{"formula": "intermetallic Ba7Au2In2", "sg": "Cmmm, No. 65", "xc": "DFT-r2SCAN", "resistivity times mean free path along worst axis [×10⁻¹⁶ Ω m²]": 36.7, "spin polarisation of current [%]": -3}
{"formula": "SrCuAlSi2", "sg": "I-4m2", "xc": "DFT-r2SCAN", "plasma frequency [eV]": 3.41, "rms Fermi velocity [×10⁵ m/s]": 6.89, "resistivity times mean free path [×10⁻¹⁶ Ω m²]": 30.8, "lowest plasma frequency [eV]": 2.89, "highest plasma frequency [eV]": 3.64, "resistivity times mean free path along best axis [×10⁻¹⁶ Ω m²]": 28.3}
{"formula": "intermetallic Y4Mg4Co7Ir", "sg": "Cmm2, No. 35", "xc": "DFT-PBEsol", "shear modulus [GPa]": 40, "Young's modulus [GPa]": 104}
{"formula": "A15 Mo3Ga", "sg": "Pm-3n, No. 223", "xc": "DFT-r2SCAN", "superconducting gap [meV]": 0.10, "London penetration depth [nm]": 54, "coherence length [nm]": 700, "Sommerfeld coefficient with phonon enhancement [mJ/(K² mol of formula units)]": 6.1, "states of both spins at Fermi level [per eV per atom]": 0.45, "plasma energy [eV]": 4.3}
{"formula": "In2Ge2Ga2TeSe5", "sg": "Amm2, No. 38", "xc": "DFT-PBEsol", "remark": "doubtful: the cell and its end members may not have kept one structure", "energy of mixing from InGeGaTe3 and InGeGaSe3 in the I4mm structure [meV/atom]": -3.321}
{"formula": "PN2F5", "sg": "P1", "case": "at 1.5 GPa", "xc": "SevenNet-l3i5+D3(BJ) (machine-learned potential)", "remark": "doubtful: it relaxed to a cell whose proportions differ from the given one's by over 8%", "lowest optical phonon at the zone centre (negative if imaginary) [cm⁻¹]": 49.50}
{"formula": "Rb5AsSe4Cl2", "sg": "Amm2, No. 38", "xc": "r2SCAN+rVV10", "electron mass (along b) [m_e]": 0.80, "electron mass (along c) [m_e]": 1.5, "electron mass (along a) [m_e]": 28}
{"formula": "C15 LaRu2", "xc": "HSE06+D3", "formation energy [eV per atom]": -0.14}
{"formula": "barium nickel fluoride Ba6Ni7F26", "sg": "Immm, No. 71", "xc": "r2SCAN+U", "effective density of valence states at 300 K [per cm³]": 3.4e+20, "distance to the next valence band of its spin [eV]": 0.01, "distance to the valence top of the other spin [eV]": 0.15}
{"formula": "Cs3YRu4Si2P2", "sg": "P4/nmm, No. 129", "xc": "DFT-HSE06", "calculated band gap [eV]": 0.00}
{"formula": "intermetallic LaIr2Sn2", "sg": "P2_1/m, No. 11", "xc": "DFT-r2SCAN", "reflectance (450 nm) [%]": 44, "reflectance (550 nm) [%]": 47, "reflectance (633 nm) [%]": 55, "reflectance (650 nm) [%]": 56}
{"formula": "hafnium zirconium sulfide Hf3ZrS8", "sg": "R-3m, No. 166", "case": "2D sheet, 2L", "xc": "HSE06+D3", "cleavage energy [J/m²]": 0.24}
{"formula": "intermetallic Ba3Sn2", "sg": "P4_32_12, No. 96", "case": "B-for-Sn substitution (B(Sn))", "xc": "r2SCAN with HSE06 band edges", "zero phonon line (hole capture at charge -1) [eV]": 0.58, "relaxation energy (hole capture at charge -1) [eV]": 0.06, "emission peak if radiative (hole capture at charge -1) [eV]": 0.52, "emission width at 300 K (hole capture at charge -1) [eV]": 0.14}
{"formula": "Al6C3N2", "sg": "R-3m", "case": "Co on Al's site, site 6c at 0 0 0.31, in the growth that favours it most", "xc": "r2SCAN with HSE06 band edges", "remark": "further charges may be stable", "formation energy with Fermi level at valence band top (charge -2) [eV]": 2.08}
{"formula": "CsGe", "sg": "I41/acd", "xc": "DFT-r2SCAN", "field gradient Vzz (Ge) [×10²¹ V/m²]": -2.10, "field gradient's asymmetry (Ge)": 0.37, "quadrupole coupling size (Ge) [MHz]": 9.95, "highest NQR line (Ge) [MHz]": 1.64}
{"formula": "gallium aluminum phosphide GaAl2P3", "sg": "Cc, No. 9", "case": "calculated at 600 K", "xc": "DFT-r2SCAN", "lattice thermal conductivity [W/(m K)]": 17, "isotopically pure lattice thermal conductivity [W/(m K)]": 17, "lattice thermal conductivity in 100 nm grains [W/(m K)]": 7.3, "lattice thermal diffusivity [mm²/s]": 8.6, "isochoric heat capacity [MJ/(m³ K)]": 1.93, "heat capacity weighted anharmonic linewidth percent of frequency": 0.97}